Calculated properties

## sillenite Bi12GeO20, at T = 300 K
r2SCAN meta-GGA results
phononic part of the thermal conductivity: 0.96 W/m·K
lattice thermal conductivity without isotope scattering: 0.96 W/m·K
lattice thermal conductivity at a crystallite size of 100 nm: 0.89 W/m·K
lattice component of thermal diffusivity: 0.44 mm²/s
ρc_v: 2.16 MJ/(m³ K)
heat-capacity-weighted anharmonic linewidth-to-frequency ratio in percent: 5.8

## Cu3Cr8SnS16 (R3m), at 300 K
r2SCAN meta-GGA results
remark: metallic, and in good metals electrons carry most of the heat; the lattice part leaves out scattering by electrons, so may be too high
phononic part of the thermal conductivity: 12 W/m·K
lattice thermal conductivity without isotope scattering: 12 W/m·K
lattice thermal conductivity at a crystallite size of 100 nm: 5.0 W/m·K
lattice component of thermal diffusivity: 5.6 mm²/s
ρc_v: 2.07 MJ/(m³ K)
heat-capacity-weighted anharmonic linewidth-to-frequency ratio in percent: 0.88

## K2Co3V2O10H2 (C2/m, no. 12), at T = 300 K
r2SCAN+U results
a-axis lattice thermal conductivity: 2.0 W/m·K
phonon thermal conductivity along b: 4.0 W/m·K
lattice thermal conductivity along [001]: 4.3 W/m·K

## Al2CuAgTe4 (I-42m, no. 121), at T = 300 K
r2SCAN+rVV10 results
phononic part of the thermal conductivity: 3.9 W/m·K
lattice thermal conductivity without isotope scattering: 3.9 W/m·K
lattice thermal conductivity at a crystallite size of 100 nm: 2.2 W/m·K
lattice component of thermal diffusivity: 2.8 mm²/s
ρc_v: 1.37 MJ/(m³ K)
heat-capacity-weighted anharmonic linewidth-to-frequency ratio in percent: 1.8

## W7Ta (Im-3m, no. 229), at T = 600 K
r2SCAN meta-GGA results
remark: metallic, and in good metals electrons carry most of the heat; by r2SCAN, their part is 170 W/(m K) at 300 K; the lattice part leaves out scattering by electrons, so may be too high
phononic part of the thermal conductivity: 55 W/m·K
lattice thermal conductivity without isotope scattering: 60 W/m·K
lattice thermal conductivity at a crystallite size of 100 nm: 31 W/m·K
lattice component of thermal diffusivity: 21 mm²/s
ρc_v: 2.54 MJ/(m³ K)
heat-capacity-weighted anharmonic linewidth-to-frequency ratio in percent: 0.15

## Al2Se2S (C2/m), at 600 K
r2SCAN+rVV10 results
phononic part of the thermal conductivity: 2.6 W/m·K
lattice thermal conductivity without isotope scattering: 2.6 W/m·K
lattice thermal conductivity at a crystallite size of 100 nm: 2.0 W/m·K
lattice component of thermal diffusivity: 1.4 mm²/s
ρc_v: 1.77 MJ/(m³ K)
heat-capacity-weighted anharmonic linewidth-to-frequency ratio in percent: 6.8

## rosiaite-type PbSb2O6, at T = 600 K
r2SCAN meta-GGA results
a-axis lattice thermal conductivity: 3.5 W/m·K
phonon thermal conductivity along b: 3.5 W/m·K
lattice thermal conductivity along [001]: 1.4 W/m·K

## Cu2Si2As3P (C2), at 300 K
r2SCAN meta-GGA results
remark: metallic, and in good metals electrons carry most of the heat; the lattice part leaves out scattering by electrons, so may be too high
a-axis lattice thermal conductivity: 11 W/m·K
phonon thermal conductivity along b: 11 W/m·K
lattice thermal conductivity along [001]: 8.2 W/m·K

## MnNa2SiO4 (Pc, no. 7), at T = 600 K
r2SCAN+U results
phononic part of the thermal conductivity: 2.4 W/m·K
lattice thermal conductivity without isotope scattering: 2.4 W/m·K
lattice thermal conductivity at a crystallite size of 100 nm: 2.0 W/m·K
lattice component of thermal diffusivity: 0.85 mm²/s
ρc_v: 2.89 MJ/(m³ K)
heat-capacity-weighted anharmonic linewidth-to-frequency ratio in percent: 6.2

## NZP-type TlZr2P3O12, at T = 300 K
r2SCAN meta-GGA results
a-axis lattice thermal conductivity: 1.3 W/m·K
phonon thermal conductivity along b: 1.3 W/m·K

## Mn3OF5 (C2/m, no. 12), at T = 600 K
r2SCAN+U results
a-axis lattice thermal conductivity: 2.8 W/m·K
phonon thermal conductivity along b: 2.3 W/m·K
lattice thermal conductivity along [001]: 2.4 W/m·K

## Ti3Mn2O8 (C2/m, no. 12), at T = 300 K
r2SCAN+U results
a-axis lattice thermal conductivity: 3.9 W/m·K
phonon thermal conductivity along b: 4.2 W/m·K
lattice thermal conductivity along [001]: 4.7 W/m·K

## WTmO4Cl (P-1, no. 2), at T = 300 K
r2SCAN meta-GGA results
phononic part of the thermal conductivity: 2.6 W/m·K
lattice thermal conductivity without isotope scattering: 2.6 W/m·K
lattice thermal conductivity at a crystallite size of 100 nm: 2.0 W/m·K
lattice component of thermal diffusivity: 1.3 mm²/s
ρc_v: 1.93 MJ/(m³ K)
heat-capacity-weighted anharmonic linewidth-to-frequency ratio in percent: 2.7

## BaCaZnSb2 (Cmc21), at 600 K
r2SCAN+rVV10 results
a-axis lattice thermal conductivity: 1.3 W/m·K
phonon thermal conductivity along b: 0.92 W/m·K
lattice thermal conductivity along [001]: 0.77 W/m·K

## GdRbS2 (R-3m, no. 166), at T = 300 K
r2SCAN+rVV10 results
phononic part of the thermal conductivity: 4.4 W/m·K
lattice thermal conductivity without isotope scattering: 4.4 W/m·K
lattice thermal conductivity at a crystallite size of 100 nm: 3.1 W/m·K
lattice component of thermal diffusivity: 3.1 mm²/s
ρc_v: 1.42 MJ/(m³ K)
heat-capacity-weighted anharmonic linewidth-to-frequency ratio in percent: 1.7

## BiNa3O4 (P2/c, no. 13), at T = 600 K
r2SCAN meta-GGA results
a-axis lattice thermal conductivity: 1.6 W/m·K
phonon thermal conductivity along b: 1.3 W/m·K
lattice thermal conductivity along [001]: 1.8 W/m·K